Computed values

When Pd₈Sn (No. 139) is calculated with r2SCAN, the stiffness matrix element C11 is 265 GPa, the stiffness matrix element C12 is 110 GPa, the stiffness matrix element C13 is 162 GPa, the stiffness matrix element C33 is 207 GPa, the stiffness matrix element C44 is 68.4 GPa and the stiffness matrix element C66 is 17.0 GPa.
We ran r²SCAN+rVV10 on BaAuS₆ (No. 2) and found that its stiffness matrix element C11 is 101 GPa, its stiffness matrix element C12 is 8.8 GPa, its stiffness matrix element C13 is 21.5 GPa, its stiffness matrix element C22 is 67.2 GPa, its stiffness matrix element C23 is 8.9 GPa and its stiffness matrix element C33 is 39.0 GPa.
When C₇H₁₂O₁₀SZn (No. 9) is calculated with r²SCAN+rVV10, the stiffness matrix element C44 is 12.6 GPa, the stiffness matrix element C55 is 4.7 GPa, the stiffness matrix element C66 is 6.8 GPa, the stiffness matrix element C15 is 4.2 GPa, the stiffness matrix element C25 is 2.4 GPa and the stiffness matrix element C35 is 1.7 GPa.
When BiIrS (No. 29) is calculated with r2SCAN, the stiffness matrix element C11 is 277 GPa, the stiffness matrix element C12 is 72.0 GPa, the stiffness matrix element C13 is 69.4 GPa, the stiffness matrix element C22 is 280 GPa, the stiffness matrix element C23 is 71.0 GPa and the stiffness matrix element C33 is 269 GPa.
We ran r2SCAN on La3CO2 (Immm) and found that its stiffness matrix element C11 is 211 GPa, its stiffness matrix element C12 is 66.4 GPa, its stiffness matrix element C13 is 88.3 GPa, its stiffness matrix element C22 is 220 GPa, its stiffness matrix element C23 is 61.0 GPa and its stiffness matrix element C33 is 192 GPa.
We ran r²SCAN+U on Fe2GeO4 (I41/a) and found that its stiffness matrix element C11 is 284 GPa, its stiffness matrix element C12 is 130 GPa, its stiffness matrix element C13 is 148 GPa, its stiffness matrix element C33 is 258 GPa, its stiffness matrix element C44 is 64.5 GPa and its stiffness matrix element C66 is 62.1 GPa.
When AgCr₂O₆ (No. 2) is calculated with r²SCAN+U, the stiffness matrix element C24 is -1.3 GPa, the stiffness matrix element C25 is -1.9 GPa, the stiffness matrix element C26 is 5.4 GPa, the stiffness matrix element C34 is 0.2 GPa, the stiffness matrix element C35 is 5.6 GPa and the stiffness matrix element C36 is -0.2 GPa.
When Zn₂NiAsO₆ (No. 15) is calculated with r²SCAN+U, the stiffness matrix element C46 is 9.0 GPa.